First-principles data

TiSiO₄ (titanium orthosilicate) (space group P2/c, monoclinic); r2SCAN meta-GGA; lowest zone-centre optic mode frequency (negative when imaginary) 191.6 1/cm; direction-averaged CLTE at 300 K 4.775 ×10⁻⁶ K⁻¹; mode-averaged Grüneisen parameter at T = 300 K 1.296; heat capacity at constant pressure (300 K) 97.92 J/(mol K); third-law entropy at 298.15 K 68.76 J/(mol K)
MgSn₄Te₅ (space group I4/m, tetragonal), temperature: 300; PET-OMAD, anharmonic (SCPH), at 300 K, on a structure that the potential relaxed and DFT didn't; V(300 K) from SCPH with an ML potential 30.55 Å3/atom; vibrational entropy at 300 K from SCPH with a machine-learning potential 483 J/(mol K)
CaAgP (space group P6̄2m, hexagonal); r2SCAN meta-GGA; isochoric molar heat capacity at 50 K 22.8 J/(mol K); isochoric molar heat capacity at 100 K 47.1 J/(mol K); isochoric molar heat capacity at 200 K 65.4 J/(mol K); isochoric molar heat capacity at 298 K 70.2 J/(mol K); isochoric molar heat capacity at 600 K 73.8 J/(mol K); isochoric molar heat capacity at 1000 K 74.4 J/(mol K)
TiSn₃O₈ (space group C222, orthorhombic); DFT (PBEsol); direction-averaged CLTE at 300 K 2.296 ×10⁻⁶ K⁻¹; mode-averaged Grüneisen parameter at T = 300 K 0.474; heat capacity at constant pressure (300 K) 225.8 J/(mol K); third-law entropy at 298.15 K 222.6 J/(mol K)
gittinsite (CaZrSi₂O₇); r2SCAN meta-GGA; isochoric molar heat capacity at 50 K 23 J/(mol K); isochoric molar heat capacity at 100 K 69 J/(mol K); isochoric molar heat capacity at 200 K 141 J/(mol K); isochoric molar heat capacity at 298 K 185 J/(mol K); isochoric molar heat capacity at 600 K 242 J/(mol K); isochoric molar heat capacity at 1000 K 261 J/(mol K)
Sr₃In₇Ga₂ (space group Cmmm, orthorhombic); r2SCAN meta-GGA; convex hull distance ΔE_hull 80 meV per atom; cohesive energy of the solid 2.74 eV per atom; N(E_F) 0.42 per eV per atom; unrenormalised electronic heat capacity coefficient 11.9 mJ/(mol K²); mass density 5.99 g/cm^3
TiW₃ (space group P4/mmm, tetragonal); r2SCAN meta-GGA; convex hull distance ΔE_hull 59 meV per atom; cohesive energy of the solid 7.17 eV per atom; N(E_F) 0.85 per eV per atom; unrenormalised electronic heat capacity coefficient 8.00 mJ/(mol K²); mass density 15.77 g/cm^3; formation enthalpy with spin-orbit coupling -0.011 eV per atom
tetragonal chromium monoboride (CrB); PBEsol+DMFT; Sommerfeld constant 2.926 mJ/(mol K²)